DFT results

compound & symmetry & system & functional & remark & result \\
\hline
SnAg$_{2}$GeS$_{4}$ & Pmn2$_{1}$, orthorhombic & Sb$_\text{Ge}$ defect & r2SCAN with HSE06 band edges & - & zero phonon line (electron capture at charge 0) 1.11 eV; relaxation energy (electron capture at charge 0) 0.65 eV; mean phonon energy (electron capture at charge 0) 14 meV; lower bound on the Huang Rhys factor (electron capture at charge 0) 44.9; classical barrier to nonradiative capture (electron capture at charge 0) 0.08 eV; emission peak if radiative (electron capture at charge 0) 0.46 eV \\
trisodium trithioarsenite & P2$_{1}$3, cubic & Se$_\text{As}$ defect & r2SCAN with HSE06 band edges & further charges may be stable & zero phonon line (electron capture at charge 0) 1.59 eV; relaxation energy (electron capture at charge 0) 0.89 eV; mean phonon energy (electron capture at charge 0) 21 meV; lower bound on the Huang Rhys factor (electron capture at charge 0) 42.0; classical barrier to nonradiative capture (electron capture at charge 0) 0.14 eV; emission peak if radiative (electron capture at charge 0) 0.70 eV \\
ZnTe & F-43m & Ti on Zn's site & DD-RSH-CAM & - & zero phonon line (electron capture at charge +1) 1.95 eV; relaxation energy (electron capture at charge +1) 0.25 eV; mean phonon energy (electron capture at charge +1) 20 meV; lower bound on the Huang Rhys factor (electron capture at charge +1) 12.3; classical barrier to nonradiative capture (electron capture at charge +1) 2.86 eV; emission peak if radiative (electron capture at charge +1) 1.69 eV \\
Na4PbO4 & P-1 & Pb on Na's site, site 2i at 0.24 0.98 0.57 & r2SCAN with HSE06 band edges & further charges may be stable & zero phonon line (electron capture at charge +2) 1.88 eV; relaxation energy (electron capture at charge +2) 0.72 eV; mean phonon energy (electron capture at charge +2) 40 meV; lower bound on the Huang Rhys factor (electron capture at charge +2) 18.2; classical barrier to nonradiative capture (electron capture at charge +2) 0.47 eV; emission peak if radiative (electron capture at charge +2) 1.16 eV \\
Mg$_{2}$GeSe$_{4}$ & Pnma, orthorhombic & Mg$_\text{Ge}$ defect & r2SCAN with HSE06 band edges & further charges may be stable & zero phonon line (electron capture at charge +2) 1.45 eV; relaxation energy (electron capture at charge +2) 1.08 eV; mean phonon energy (electron capture at charge +2) 15 meV; lower bound on the Huang Rhys factor (electron capture at charge +2) 70.0; classical barrier to nonradiative capture (electron capture at charge +2) 0.03 eV \\
cristobalite-like GeSe2 & I-42d & F on Se's site & DD-RSH-CAM & - & zero phonon line (electron capture at charge 0) 1.38 eV; relaxation energy (electron capture at charge 0) 0.73 eV; mean phonon energy (electron capture at charge 0) 26 meV; lower bound on the Huang Rhys factor (electron capture at charge 0) 28.6; classical barrier to nonradiative capture (electron capture at charge 0) 0.15 eV; emission peak if radiative (electron capture at charge 0) 0.65 eV \\
dolomite-type CaSnB$_{2}$O$_{6}$ & - & V$_\text{B}$ defect & r2SCAN with HSE06 band edges & further charges may be stable & zero phonon line (electron capture at charge +1) 3.19 eV; relaxation energy (electron capture at charge +1) 2.64 eV; mean phonon energy (electron capture at charge +1) 47 meV; lower bound on the Huang Rhys factor (electron capture at charge +1) 56.5; classical barrier to nonradiative capture (electron capture at charge +1) 0.03 eV \\
SrSi$_{7}$N$_{10}$ & Pc, monoclinic & V$_\text{Sr}$ defect & r2SCAN with HSE06 band edges & - & zero phonon line (electron capture at charge -1) 3.60 eV; relaxation energy (electron capture at charge -1) 0.88 eV; mean phonon energy (electron capture at charge -1) 92 meV; classical barrier to nonradiative capture (electron capture at charge -1) 2.10 eV; emission peak if radiative (electron capture at charge -1) 2.72 eV; emission width at 300 K (electron capture at charge -1) 0.69 eV \\
Hf$_{3}$CeO$_{8}$ & P$\bar{1}$, triclinic & V$_\text{Ce}$ defect & r2SCAN with HSE06 band edges & - & zero phonon line (hole capture at charge -2) 2.02 eV; relaxation energy (hole capture at charge -2) 1.07 eV; classical barrier to nonradiative capture (hole capture at charge -2) 0.21 eV \\
scandium triiodide & R$\bar{3}$, rhombohedral & Zr$_\text{Sc}$ defect & r2SCAN+rVV10 with HSE06 band edges & - & zero phonon line (hole capture at charge 0) 1.92 eV; relaxation energy (hole capture at charge 0) 0.42 eV; mean phonon energy (hole capture at charge 0) 21 meV; lower bound on the Huang Rhys factor (hole capture at charge 0) 20.3; classical barrier to nonradiative capture (hole capture at charge 0) 1.32 eV; emission peak if radiative (hole capture at charge 0) 1.49 eV \\
ilmenite SnTiO$_{3}$ & - & V$_\text{O}$ defect & r2SCAN+rVV10 with HSE06 band edges & further charges may be stable & zero phonon line (hole capture at charge 0) 0.95 eV; relaxation energy (hole capture at charge 0) 0.58 eV; mean phonon energy (hole capture at charge 0) 52 meV; lower bound on the Huang Rhys factor (hole capture at charge 0) 11.2; classical barrier to nonradiative capture (hole capture at charge 0) 0.06 eV \\
B-tantalum(V) oxide & C2/c, monoclinic & O$_\text{i}$ defect & r2SCAN with HSE06 band edges & - & zero phonon line (hole capture at charge -2) 2.37 eV; relaxation energy (hole capture at charge -2) 1.10 eV; mean phonon energy (hole capture at charge -2) 48 meV; lower bound on the Huang Rhys factor (hole capture at charge -2) 22.7; classical barrier to nonradiative capture (hole capture at charge -2) 0.37 eV; emission peak if radiative (hole capture at charge -2) 1.28 eV \\
LaGeBO5 & P31 & Be on B's site & r2SCAN with HSE06 band edges & - & zero phonon line (electron capture at charge 0) 4.48 eV; relaxation energy (electron capture at charge 0) 1.47 eV; mean phonon energy (electron capture at charge 0) 89 meV; lower bound on the Huang Rhys factor (electron capture at charge 0) 16.5; classical barrier to nonradiative capture (electron capture at charge 0) 1.54 eV; emission peak if radiative (electron capture at charge 0) 3.01 eV \\
TaNdNaKO$_{5}$ & P4/nmm, tetragonal & Zr$_\text{Nd}$ defect & r2SCAN with HSE06 band edges & further charges may be stable & zero phonon line (hole capture at charge 0) 4.03 eV; relaxation energy (hole capture at charge 0) 0.93 eV; mean phonon energy (hole capture at charge 0) 63 meV; lower bound on the Huang Rhys factor (hole capture at charge 0) 14.8; classical barrier to nonradiative capture (hole capture at charge 0) 2.56 eV; emission peak if radiative (hole capture at charge 0) 3.09 eV \\
TaMg$_{2}$N$_{3}$ & C2/m, monoclinic & W$_\text{Ta}$ defect & r2SCAN with HSE06 band edges & further charges may be stable & zero phonon line (hole capture at charge 0) 1.80 eV; relaxation energy (hole capture at charge 0) 0.63 eV; mean phonon energy (hole capture at charge 0) 68 meV; emission peak if radiative (hole capture at charge 0) 1.16 eV; emission width at 300 K (hole capture at charge 0) 0.52 eV \\
ordered Hf$_{0.5}$Ti$_{0.5}$O$_{2}$ & I4$_{1}$/a, tetragonal & Nb$_\text{Hf}$ defect & r2SCAN with HSE06 band edges & further charges may be stable & zero phonon line (hole capture at charge 0) 3.46 eV; relaxation energy (hole capture at charge 0) 0.74 eV; mean phonon energy (hole capture at charge 0) 79 meV; lower bound on the Huang Rhys factor (hole capture at charge 0) 9.4; emission peak if radiative (hole capture at charge 0) 2.72 eV \\